Simulation summary

We ran r2SCAN+rVV10 on Ba4RhO2 [Cmcm] and found that its unit-cell volume is 721.3 Å³, its number of formula units Z is 4 and its volume per atom is 25.76 Å³.
When InAl3Ga3P4Sb3 [Cm] is calculated with PET-OMat-S+D3(BJ) (machine-learned potential), the cell volume V is 677.9 Å³, the number of atoms in the cell is 28 and the volume per atom is 24.21 Å³.
When KPbPaS4 [Imma] is calculated with r2SCAN+rVV10, the volume of the conventional unit cell (Z = 4) is 866.6 Å³ and the volume per atom is 30.95 Å³.
We ran PBE on GaN and found that its conventional cell volume (Z = 2) is 47.06 Å³ and its volume per atom is 11.77 Å³.